triclinic CuAu7(SeO3)8 in P-1 by optB86b-vdW -> unit cell volume (Z = 1) 621.2 Å³